Computed values

melt-quenched amorphous titanium bismuth germanium oxide (Ti<sub>0.5</sub>Bi<sub>0.45</sub>Ge<sub>0.05</sub>O<sub>1.775</sub>) was studied in r2SCAN+rVV10 (remark: a learned potential made the glass), where its vibrational entropy S<sub>vib</sub> at room temperature equals 2.69 k_B per atom and its zero-point vibrational energy (ZPVE) equals 64.0 meV/atom.
melt-quenched amorphous S-Ge-Se-Sb (22 at.% Ge, 21 at.% Se and 13 at.% Sb, balance S) was studied in r2SCAN+rVV10 (remark: a learned potential made the glass), where its vibrational entropy S<sub>vib</sub> at room temperature equals 4.26 k_B per atom and its zero-point vibrational energy (ZPVE) equals 35.5 meV/atom.
Within r2SCAN+rVV10, melt-quenched amorphous Si<sub>24.9</sub>Zr<sub>7.5</sub>B<sub>3.2</sub>O<sub>54.1</sub>N<sub>10.3</sub> (remark: a learned potential made the glass) is found to have a vibrational entropy S<sub>vib</sub> at room temperature of 1.72 k_B per atom and a zero-point vibrational energy (ZPVE) of 100 meV/atom.
melt-quenched amorphous zirconium niobium hafnium oxide (Zr<sub>0.62</sub>Nb<sub>0.24</sub>Hf<sub>0.14</sub>O<sub>2.12</sub>) was studied in r2SCAN+rVV10 (remark: a learned potential made the glass), where its vibrational entropy S<sub>vib</sub> at room temperature equals 2.26 k_B per atom and its zero-point vibrational energy (ZPVE) equals 69.6 meV/atom.
melt-quenched amorphous Te-Se-Si (26 at.% Se and 23 at.% Si, balance Te) was studied in r2SCAN+rVV10 (remark: a learned potential made the glass), where its vibrational entropy S<sub>vib</sub> at room temperature equals 5.05 k_B per atom and its zero-point vibrational energy (ZPVE) equals 29.8 meV/atom.
Within r2SCAN+rVV10, melt-quenched amorphous S-Si-Ag (29 at.% Si and 8 at.% Ag, balance S) (remark: a learned potential made the glass) is found to have a vibrational entropy S<sub>vib</sub> at room temperature of 3.28 k_B per atom and a zero-point vibrational energy (ZPVE) of 51.6 meV/atom.
melt-quenched amorphous hafnium silicon strontium oxide (Hf<sub>0.52</sub>Si<sub>0.32</sub>Sr<sub>0.16</sub>O<sub>1.84</sub>) was studied in r2SCAN+rVV10 (remark: a learned potential made the glass), where its vibrational entropy S<sub>vib</sub> at room temperature equals 2.33 k_B per atom and its zero-point vibrational energy (ZPVE) equals 77.1 meV/atom.
melt-quenched amorphous In<sub>2</sub>ZnO<sub>4</sub> was studied in r2SCAN+rVV10 (remark: a learned potential made the glass), where its vibrational entropy S<sub>vib</sub> at room temperature equals 2.77 k_B per atom and its zero-point vibrational energy (ZPVE) equals 58.6 meV/atom.
Within r2SCAN+rVV10, melt-quenched amorphous Se-Ge (32 at.% Ge, balance Se) (remark: a learned potential made the glass) is found to have a vibrational entropy S<sub>vib</sub> at room temperature of 4.75 k_B per atom and a zero-point vibrational energy (ZPVE) of 28.9 meV/atom.
melt-quenched amorphous Se-Ge (5 at.% Ge, balance Se) was studied in r2SCAN+rVV10 (remark: a learned potential made the glass), where its vibrational entropy S<sub>vib</sub> at room temperature equals 5.35 k_B per atom and its zero-point vibrational energy (ZPVE) equals 24.7 meV/atom.
Within r2SCAN+rVV10, melt-quenched amorphous SiN<sub>0.562</sub> (2.362 g/cc) (remark: a learned potential made the glass) is found to have a vibrational entropy S<sub>vib</sub> at room temperature of 1.73 k_B per atom and a zero-point vibrational energy (ZPVE) of 86.4 meV/atom.
B20C27N18H35 glass (at.%, 2.820 g/cm3) was studied in r2SCAN+rVV10 (remark: a learned potential made the glass; the glass is under strong stress), where its vibrational entropy S<sub>vib</sub> at room temperature equals 0.439 k_B per atom and its zero-point vibrational energy (ZPVE) equals 225 meV/atom.
melt-quenched amorphous C:H (41 at.% H, 1.718 g/cc) was studied in r2SCAN+rVV10 (remark: a learned potential made the glass), where its vibrational entropy S<sub>vib</sub> at room temperature equals 0.692 k_B per atom and its zero-point vibrational energy (ZPVE) equals 224 meV/atom.
Within DFT (r2SCAN), amorphous Co65B20Si15 (remark: a learned potential made the glass) is found to have a vibrational entropy S<sub>vib</sub> at room temperature of 2.77 k_B per atom and a zero-point vibrational energy (ZPVE) of 53.2 meV/atom.
melt-quenched amorphous (Si<sub>0.77</sub>Ti<sub>0.23</sub>)O<sub>2</sub> was studied in r2SCAN+rVV10 (remark: a learned potential made the glass), where its vibrational entropy S<sub>vib</sub> at room temperature equals 1.80 k_B per atom and its zero-point vibrational energy (ZPVE) equals 98.2 meV/atom.
melt-quenched amorphous zirconium yttrium oxide (Zr<sub>0.52</sub>Y<sub>0.48</sub>O<sub>1.76</sub>) was studied in r2SCAN+rVV10 (remark: a learned potential made the glass), where its vibrational entropy S<sub>vib</sub> at room temperature equals 2.42 k_B per atom and its zero-point vibrational energy (ZPVE) equals 63.7 meV/atom.